r²SCAN+U predicts that V<sub>Ba</sub><sup>0</sup> in BaMnF<sub>4</sub> (barium manganese fluoride) [Cmc2<sub>1</sub>] (Ba-rich conditions) has a change of net moment of 0.0 μB.